Computed values

According to HSE06, La2CuInSe5 (space group Pnma) has a total magnetic moment of 0.00 μB per formula unit.
At the HSE06 level, LuTaO<sub>4</sub> (lutetium tantalate) (space group #36) shows a net magnetic moment of 0.00 μB/formula unit.
According to r²SCAN+rVV10, Cs<sub>2</sub>TlPo<sub>6</sub> (space group #139) has a magnetic moment of 0.00 μB/formula unit.
According to r²SCAN, TaWN<sub>3</sub> (space group #160) has a total magnetic moment per formula unit of 0.00 μB.
At the r²SCAN level, ScHSe (space group #187) shows a net magnetic moment of 0.00 μB per formula unit.
At the r²SCAN level, LiGaS<sub>2</sub> (lithium thiogallate) (space group #156) shows a total spin moment of 0.00 μB per formula unit.
According to r²SCAN+U, La<sub>5</sub>Ni<sub>3</sub>Fe<sub>3</sub>O<sub>18</sub> (space group #8) has a net magnetic moment per f.u. of 15.00 Bohr magnetons.
According to GGA-PBEsol, ThCrS3 (space group Pnma) (remark: not the ground state) has a magnetic moment of 2.33 μB/formula unit.
According to r²SCAN, Ti<sub>2</sub>CdN (space group #194) has a magnetic moment per formula unit of 0.00 μB.
According to r²SCAN+rVV10, Sr<sub>2</sub>Ni<sub>5</sub>O<sub>12</sub> (space group #12) has a net moment per formula unit of 0.00 μB.
According to r²SCAN, YAg3OBr3Cl (space group P4/nmm) has a total magnetic moment per formula unit of 0.00 μB.
At the r²SCAN level, Li2MgNi3O8 (space group P4332) shows a magnetic moment per formula unit of 0.00 μB.